With DFT-r2SCAN, we obtain for K$_{3}$BS$_{3}$ (space group P2$_{1}$/c, monoclinic) a mass per unit volume of 2.01 g/cm3, an energy above the lowest-energy combination of other phases of -103 meV per atom and a cohesive energy (E$_{coh}$) of 3.74 eV/atom.
Calculations on Cr$_{2}$CuAs$_{2}$ (space group P2$_{1}$/m, monoclinic) with r²SCAN+rVV10 yield a mass per unit volume of 6.81 g/cm3, an energy above the lowest-energy combination of other phases of 41 meV per atom, a cohesive energy (E$_{coh}$) of 3.84 eV/atom and a density of states at the Fermi energy of 0.39 per eV per atom.
Calculations on Na5Cu3HAs4O16 (space group P-1) with r²SCAN+U yield a mass per unit volume of 4.00 g/cm3 and an energy above the lowest-energy combination of other phases of -14 meV per atom.
With a learned potential, we obtain for non-crystalline SiTaON (19.8 at.% Si, 14.9 at.% Ta, 42.5 at.% O and 22.9 at.% N) a ρ$_{mass}$ of 4.911 g/cm3, a number density of 69.575 atoms/nm³ and an average cation coordination number of 4.467.
With r²SCAN+rVV10, we obtain for YCuSe$_{2}$ (space group P3m1, trigonal) a mass per unit volume of 5.66 g/cm3, an energy above the lowest-energy combination of other phases of 14 meV per atom and a cohesive energy (E$_{coh}$) of 4.89 eV/atom. Experimentally, YCuSe2 (trigonal, P-3) has a density of 5.57 g/cm³ (X-ray).
Calculations on Lu$_{3}$ZrN$_{4}$ (space group Cmmm, orthorhombic) with DFT-r2SCAN yield a mass per unit volume of 10.86 g/cm3, an energy above the lowest-energy combination of other phases of -1 meV per atom, a cohesive energy (E$_{coh}$) of 6.79 eV/atom and a density of states at the Fermi energy of 0.14 per eV per atom.
With rev-vdW-DF2, we obtain for indium monosulfide (space group P6$_{3}$/mmc, hexagonal) a mass per unit volume of 4.56 g/cm3 and an energy above the lowest-energy combination of other phases of 16 meV per atom. In experiments on InS (Pnnm), the density is 5.18 g/cm³.
With DFT-r2SCAN, we obtain for α-silver gallium oxide a mass per unit volume of 7.24 g/cm3, an energy above the lowest-energy combination of other phases of -65 meV per atom and a cohesive energy (E$_{coh}$) of 4.24 eV/atom.
Calculations on TlScGeBr6 (space group No. 149) with DFT-r2SCAN yield a mass per unit volume of 4.276 g/cm3, an average nearest-neighbor distance of 2.749 Å, a lattice parameter a of 7.085 Å, a c lattice constant of 7.160 Å and a ⟨d⟩ from the Br site to its 2 NNs of 2.729 Å.
Calculations on Hf3TiN4 (space group R-3m) with DFT-r2SCAN yield a mass per unit volume of 11.95 g/cm3, an energy above the lowest-energy combination of other phases of 43 meV per atom, a cohesive energy (E$_{coh}$) of 7.25 eV/atom and a density of states at the Fermi energy of 0.32 per eV per atom.
With rVV10, we obtain for BiSb3P4Te4 (space group P1) a mass per unit volume of 5.177 g/cm3, an average nearest-neighbor distance of 2.494 Å, a lattice parameter a of 6.751 Å, a unit-cell parameter b of 7.696 Å, a c lattice constant of 8.627 Å and a mean first-shell distance ⟨R⟩ for the Te site of 2.575 Å.
Calculations on La3YSe6 (space group Ia-3) with DFT-r2SCAN yield a mass per unit volume of 4.96 g/cm3, an energy above the lowest-energy combination of other phases of 45 meV per atom and a cohesive energy (E$_{coh}$) of 5.38 eV/atom.
Calculations on YGePo (space group P2$_{1}$/m, monoclinic) (spin polarisation off) with DFT-r2SCAN yield a mass per unit volume of 7.57 g/cm3, a cohesive energy (E$_{coh}$) of 4.21 eV/atom and a density of states at the Fermi energy of 0.561 per eV per atom.
Calculations on Cu$_{2}$FeAlRh$_{2}$O$_{7}$ (space group R3m, rhombohedral) with r²SCAN+U+rVV10 yield a mass per unit volume of 6.11 g/cm3 and an energy above the lowest-energy combination of other phases of 91 meV per atom.
With DFT-r2SCAN, we obtain for Ti$_{3}$BN (space group C2/m, monoclinic) a mass per unit volume of 4.82 g/cm3, an energy above the lowest-energy combination of other phases of 14 meV per atom, a cohesive energy (E$_{coh}$) of 6.21 eV/atom and a density of states at the Fermi energy of 0.52 per eV per atom.
With r²SCAN+rVV10, we obtain for Ca$_{3}$AgHgN$_{3}$ (space group I4mm, tetragonal) a mass per unit volume of 5.80 g/cm3, an energy above the lowest-energy combination of other phases of 141 meV per atom, a cohesive energy (E$_{coh}$) of 3.68 eV/atom and a density of states at the Fermi energy of 0.17 per eV per atom.